DFT results

[r2SCAN + SOC] WS2 [P-6m2], holes (remark: The undoped crystal's own electrons and holes change the coefficient by 10 μV/K or more up to 10¹⁸ per cm³ at 900 K, and the second set's often at heavier doping and lower temperature too. Those values hang on the gap, and on giving electrons and holes the same relaxation time. r2SCAN usually makes a gap too narrow. HSE06 gives these bands a gap of 1.59 eV): Seebeck coefficient S at T = 900 K and doping concentration 1e+18 cm⁻³ = 576 μV/K, Seebeck coefficient S at T = 900 K and doping concentration 1e+19 cm⁻³ = 398 μV/K, Seebeck coefficient S at T = 900 K and doping concentration 1e+20 cm⁻³ = 213 μV/K, Seebeck coefficient S at T = 900 K and doping concentration 1e+21 cm⁻³ = 93 μV/K
[r2SCAN+rVV10 with HSE06 band edges] Al2SbAs [P-4m2], Al vacancy, in the growth that favours it most (remark: further charges may be stable): defect formation energy with EF halfway between the VBM and CBM = 2.28 eV
[r2SCAN meta-GGA] Fe2AgMg3 [P4/mmm] (remark: doubtful: it includes the strain energy of another functional's geometry): formation enthalpy = 0.18 eV per atom
[r2SCAN meta-GGA] KMgGaF6 [Imma]: average QTAIM atomic volume of K = 24.1 Å³, average QTAIM atomic volume of Mg = 4.4 Å³, average QTAIM atomic volume of Ga = 6.3 Å³, average QTAIM atomic volume of F = 15.4 Å³
[r2SCAN meta-GGA] V2Mn12P7 [P-6]: Drude plasma energy ħΩ_p = 1.00 eV, RMS Fermi velocity = 1.25 ×10⁵ m/s, ρ0 × λ = 68.5 ×10⁻¹⁶ Ω m², lowest plasma frequency ωp = 0.83 eV, largest intraband plasma frequency = 1.26 eV, ρλ along the most favorable axis = 47.2 ×10⁻¹⁶ Ω m²
[r2SCAN meta-GGA] intermetallic ScMn [P4/mmm] (remark: the magnetic order is undecided): max. atomic moment = 3.96 Bohr magnetons, saturation magnetization = 0.00 T, unsigned degree of spin polarisation at EF = 0.00 %, energy gain of the FM state over the most stable alternative spin configuration = -3.5 meV per magnetic atom
[HSE06 hybrid DFT] magnesium ferrite (MgFe2O4) [C2/m]: maximum absolute site-projected moment within Fe spheres = 3.92 Bohr magnetons, maximum absolute site-projected moment within O spheres = 0.14 Bohr magnetons [experiment: MgFe2O4 (spinel, Fd-3m): ordered moment = 2.48 μB (for Fe, Fe3+ on octahedral B site, 14 mol% Mg on A sites, neutron diffraction)]
[r2SCAN meta-GGA] HZO (HfZrO4) [I41md], (100) surface, outermost layer O, subsurface HfZrO2, from the bulk band edges: surface electron affinity = 3.33 eV
[r2SCAN meta-GGA] zinc-blende ZnS [F-43m] (remark: signs depend on the cell's orientation): piezoelectric charge constant (d14) = 2.5 pC/N [experiment: piezoelectric coefficient d14 = -3.2 pC/N (zincblende)]
[r2SCAN meta-GGA] molybdenum chromium silicide MoCrSi4 [C2/m]: Drude plasma energy ħΩ_p = 1.69 eV, RMS Fermi velocity = 4.45 ×10⁵ m/s, ρ0 × λ = 78.8 ×10⁻¹⁶ Ω m², lowest plasma frequency ωp = 1.52 eV, largest intraband plasma frequency = 1.98 eV, ρλ along the most favorable axis = 72.1 ×10⁻¹⁶ Ω m²
[DD-r2SCANH] thallium bismuth telluride (TlBiTe2) [R-3m], using the r2SCAN-rVV10 relaxed structure (remark: without spin–orbit coupling, which may invert its bands): calculated Eg = 0.70 eV
[r2SCAN+rVV10] CsTmSiS4 [P212121]: average QTAIM atomic volume of Cs = 37.9 Å³, average QTAIM atomic volume of Tm = 14.6 Å³, average QTAIM atomic volume of Si = 5.3 Å³, average QTAIM atomic volume of S = 30.9 Å³